Simulation summary

- Co₄CuNiSe₈ (F4̄3m): DFT (r2SCAN) modulus of rigidity (G) 39.7 GPa, Young's modulus E 106 GPa, negative ratio of transverse to axial strain 0.33, mass density 6.79 g/cm³, bulk modulus (K) 105 GPa, A^U 0.01
- La2CdGe3 (Pnma): DFT (r2SCAN) modulus of rigidity (G) 40 GPa, Young's modulus E 101 GPa
- RhPtCuZn (F-43m): DFT (r2SCAN) modulus of rigidity (G) 61.5 GPa, Young's modulus E 168 GPa, negative ratio of transverse to axial strain 0.36, mass density 13.3 g/cm³, bulk modulus (K) 206 GPa, A^U 4.2
- Bi₁₂CaIr₄ (Im3̄): r2SCAN+rVV10 modulus of rigidity (G) 39.9 GPa, Young's modulus E 104 GPa, negative ratio of transverse to axial strain 0.30, mass density 11.9 g/cm³, bulk modulus (K) 87.3 GPa, A^U 0.68
- Mn₄Sm₃Sn₄ (Immm): DFT (r2SCAN) modulus of rigidity (G) 45.7 GPa, Young's modulus E 113 GPa, negative ratio of transverse to axial strain 0.24, mass density 7.46 g/cm³, bulk modulus (K) 71.8 GPa, A^U 0.27
- PbSn(BO3)2 (R-3): DFT (r2SCAN) modulus of rigidity (G) 50 GPa, Young's modulus E 133 GPa
- NbVAl2 (P4/mmm): DFT (r2SCAN) modulus of rigidity (G) 65.1 GPa, Young's modulus E 170 GPa, negative ratio of transverse to axial strain 0.30, mass density 5.27 g/cm³, bulk modulus (K) 143 GPa, A^U 8.6
- FeNbSn (F4̄3m): DFT (r2SCAN) modulus of rigidity (G) 74.0 GPa, Young's modulus E 187 GPa, negative ratio of transverse to axial strain 0.26, mass density 8.09 g/cm³, bulk modulus (K) 131 GPa, A^U 0.01
- AgIr₂Sn₄ (R3̄m): DFT (r2SCAN) modulus of rigidity (G) 33.7 GPa, Young's modulus E 90.9 GPa, negative ratio of transverse to axial strain 0.35, mass density 10.7 g/cm³, bulk modulus (K) 100 GPa, A^U 0.51
- LiCdBO3 (P-1): DFT (r2SCAN) modulus of rigidity (G) 35 GPa, Young's modulus E 92 GPa
- SbTe₃Y₄ (I4/mmm): r2SCAN+rVV10 modulus of rigidity (G) 32 GPa, Young's modulus E 83 GPa
- GeLiO₄Rh (Imma): DFT (r2SCAN) modulus of rigidity (G) 82.0 GPa, Young's modulus E 208 GPa, negative ratio of transverse to axial strain 0.27, mass density 5.63 g/cm³, bulk modulus (K) 147 GPa, A^U 0.41 [experimental value: GeLiO4Rh (spinel): density 5.55 g/cm³ (X-ray density)]
- Hf₂P₃Y (Immm): DFT (r2SCAN) modulus of rigidity (G) 80.0 GPa, Young's modulus E 199 GPa, negative ratio of transverse to axial strain 0.24, mass density 7.75 g/cm³, bulk modulus (K) 129 GPa, A^U 1.1
- Er₂Mn₂O₇ pyrochlore: DFT (r2SCAN) modulus of rigidity (G) 126 GPa, Young's modulus E 319 GPa
- Ta3Cr8Al (P3m1): DFT (r2SCAN) modulus of rigidity (G) 93 GPa, Young's modulus E 246 GPa
- Co₆NiPt (C2/m): DFT (r2SCAN) modulus of rigidity (G) 89.8 GPa, Young's modulus E 236 GPa, negative ratio of transverse to axial strain 0.31, mass density 11 g/cm³, bulk modulus (K) 212 GPa, A^U 2.1